[G0W0 from r2SCAN, before the exciton] Rb2MgHfO2F4 (P4/mmm): calculated QP gap Eg (G₀W₀, no e–h interaction) = 6.24 eV